Calculated properties

Crystal, Space group, System, Method, Remark, Result
ordered Ta0.5Nb0.5As0.5P0.5, No. 44, -, PET-OMat-S (machine-learned potential), -, lowest optical phonon at the zone centre (negative if imaginary) 134.8 cm⁻¹
YGa2BO6, No. 15, positive charge carriers (holes), r2SCAN+SOC, -, Seebeck coefficient at 300 K (doping 1e+18 per cm³) 647 μV/K; Seebeck coefficient at 300 K (doping 1e+19 per cm³) 450 μV/K; Seebeck coefficient at 300 K (doping 1e+20 per cm³) 262 μV/K; Seebeck coefficient at 300 K (doping 1e+21 per cm³) 124 μV/K
Ni7Ga16TeS32, No. 12, -, r2SCAN+rVV10, -, largest atomic moment 1.40 μB; magnetisation 0.02 T; lead of parallel spins over the best other order -23.5 meV per magnetic atom
CaZrN2, No. 129, -, DFT-r2SCAN, -, volume 16 Å³ per atom
CdInSbSe, No. 160, -, r2SCAN+rVV10, -, bulk over shear modulus 2.57; longitudinal sound speed 3.61 km/s; transverse sound speed 1.83 km/s; mean sound speed 2.05 km/s; Debye temperature 193 K; minimum lattice thermal conductivity 0.40 W/(m K)
Pm-3m HoTl(100)/Im-3 IrAs3(100) junction, -, -, r2SCAN+rVV10, this method failed a lab check: work of separation, work of separation 4.02 J/m²
Bi10Mo3O24, No. 5, "chlorine substituting for oxygen (Cl_O), 4c site (0.18, 0.14, 0.84), most favorable growth conditions for this defect", r2SCAN with HSE06 band edges, further charges may be stable, formation energy with Fermi level in mid gap 1.30 eV
Ca3Ru2Zn9, Immm, -, DFT-r2SCAN, -, colour CIELAB (L*) 82; colour CIELAB (a*) 1; colour CIELAB (b*) 0.00; colour CIELAB (C*) 1
Rh2In9, P21/c, -, DFT-r2SCAN, -, field gradient Vzz (Rh) -1.36 ×10²¹ V/m²; field gradient's asymmetry (Rh) 0.97
Ba2AgSi3, No. 70, -, r2SCAN with HSE06 band edges, -, p type limit above valence band -0.60 eV; n type limit below conduction band -0.99 eV
hexagonal perovskite Ba5Ta4O15, -, electrons in the conduction band, HSE06+SOC, -, "highest power factor over relaxation time (with a coefficient of at least 100 microvolt per K, 300 K) 4.2 ×10¹⁰ W/(m K² s)"
CuAu-ordered In0.5Ga0.5P, -, -, DFT-r2SCAN, -, isochoric specific heat at 298 K 0.360 J/(g K)
NbSi, No. 19, -, DFT-r2SCAN, -, volume 16 Å³ per atom
YSc3(BO3)4, R32, "(11-23) surface, ending in O over half a plane of B, Y, O (out of 3 O), O, O, half a plane of Sc, B, O, 2 O, half a plane of O and Sc, from the bulk band edges", DFT-HSE06, -, surface electron affinity 1.4 eV
Sr2Pt4GeSb3, No. 115, -, DFT-r2SCAN, -, nearest neighbours (Pt–Ge) 2.62 Å; nearest neighbours (Pt–Sb) 2.62 Å; nearest neighbours (Sr–Ge) 3.49 Å
NbOI3 (niobium(V) oxytriiodide), No. 5, -, r2SCAN+rVV10 shifted to the HSE06 gap, -, refractive index at long wavelengths 2.68; electronic permittivity 7.17; refractive index at 589 nm 3.66; birefringence at long wavelengths 0.435; birefringence at 589 nm 1.446; onset of direct absorption at 1 per μm 1.89 eV
"P-6m2 InSe(0001)/R-3m CdCl2(0001) junction, lattice match 2", -, -, r2SCAN+rVV10 with HSE06 band edges, -, valence offset (film less substrate) 3.25 eV; conduction offset (film less substrate) -0.510 eV
KSrY(BO3)2, R3m, -, an estimate of Ce³⁺'s light (r2SCAN+U ΔSCF and a learned potential's force constants), -, estimated Stokes shift of Ce³⁺ 0.44 eV; estimated width of each of Ce³⁺'s two emission bands at 300 K 270 meV
Rb3CuO3, P-1, -, DFT-r2SCAN, -, energy above hull 0.0 meV/atom; cohesive energy 3.26 eV/atom; density 4.51 g/cm³
La4BiPTe2, No. 10, -, r2SCAN+rVV10, -, field gradient Vzz (Bi) 3.59 ×10²¹ V/m²; field gradient's asymmetry (Bi) 0.21; quadrupole coupling size (Bi) 36.6 MHz; highest NQR line (Bi) 6.08 MHz; field gradient Vzz (P) 0.36 ×10²¹ V/m²; field gradient's asymmetry (P) 0.82
NaAgCrO4, No. 82, -, vdW-DF2, -, calculated smallest direct gap 1.635 eV
"Pm-3m YZn(100) on Fd-3m ZrMo2(100), fit 2", -, -, r2SCAN+rVV10, -, work of separation 3.84 J/m²; shortest distance across 2.51 Å; contact potential 0.402 eV
rucklidgeite (PbBi2Te4), No. 166, electrons in the conduction band, r2SCAN+SOC, "The undoped crystal's own electrons and holes change the coefficient by 10 μV/K or more up to 10¹⁸ per cm³ at 300 K, up to 10¹⁹ at 600 K and up to 10²⁰ at 900 K, and the second set's often at heavier doping and lower temperature too. Those values, of which some even have their sign reversed, hang on the gap, and on giving electrons and holes the same relaxation time. r2SCAN usually makes a gap too narrow. HSE06 gives these bands a gap of 0.11 eV", "highest power factor over relaxation time (with a coefficient of at least 100 microvolt per K, 300 K) 3.4 ×10¹⁰ W/(m K² s); highest power factor over relaxation time (with a coefficient of at least 100 microvolt per K, 600 K) 6.1 ×10¹⁰ W/(m K² s)"
orthorhombic perovskite LaTmO3, -, "hydrogen interstitial defect (H_i), defect formation energy minimized over growth conditions", r2SCAN with HSE06 band edges, further charges may be stable, formation energy with Fermi level at valence band top (charge +1) -1.83 eV; formation energy with Fermi level at valence band top (charge -1) 5.62 eV
MgCoGeO4, No. 74, -, r2SCAN+U shifted to the HSE06 gap, -, refractive index at 589 nm (along a) 1.91; refractive index at 589 nm (along b) 1.88; refractive index at 589 nm (along c) 1.88
NdAuO3, No. 57, -, DFT-r2SCAN, -, hole mass (along b) 1.1 m_e; hole mass (along c) 1.2 m_e; hole mass (along a) 10 m_e
Y2CoIrGa, Imm2, -, DFT-r2SCAN, "metallic, and in good metals electrons carry most of the heat", bulk over shear modulus 2.63; longitudinal sound speed 4.41 km/s; transverse sound speed 2.21 km/s; mean sound speed 2.48 km/s; Debye temperature 275 K; minimum lattice thermal conductivity 0.68 W/(m K)
Ca4PdO6, No. 167, calculated at 600 K, DFT-r2SCAN, -, lattice thermal conductivity (a) 2.0 W/(m K); lattice thermal conductivity (b) 2.0 W/(m K); lattice thermal conductivity (c) 3.0 W/(m K)
Y5CoSe4, No. 87, -, DFT-HSE06, -, calculated least direct gap 0.42 eV
GdNi14O16, No. 123, -, r2SCAN+U, -, volume 10 Å³ per atom
Co2NiGe2, No. 160, -, DFT-HSE06, -, volume 12 Å³ per atom
MgS, R3m, "Nd on Mg's site, site 3a at 0 0 0.22, in the growth that favours it most", r2SCAN with HSE06 band edges, further charges may be stable, formation energy with Fermi level at valence band top (charge +1) -1.84 eV; formation energy with Fermi level at valence band top (charge -1) 6.83 eV